Computed values

[r2SCAN+U] Ba2FeScO5 (Cmc21): magnetic moment = 0.00 μB/atom
[DFT-r2SCAN] V4Al23 (P63/mmc): electrons per atom (filled shells, V 3d) = 4.2, band centre from the Fermi level (filled shells, V 3d) = -1.91 eV, electrons per atom (filled shells, Al 3p) = 2.1, band centre from the Fermi level (filled shells, Al 3p) = -4.21 eV
[r2SCAN + SOC] stibioclaudetite (SbAsO3) (P21/c), holes: highest power factor over relaxation time (300 K) = 14 ×10¹⁰ W/(m K² s), highest power factor over relaxation time (600 K) = 22 ×10¹⁰ W/(m K² s), highest power factor over relaxation time (900 K) = 24 ×10¹⁰ W/(m K² s)
[r2SCAN+rVV10 with HSE06 band edges] AgIn5Se8 (001)/SiGe (110) junction: valence offset (film less substrate) = -0.280 eV, conduction offset (film less substrate) = -0.107 eV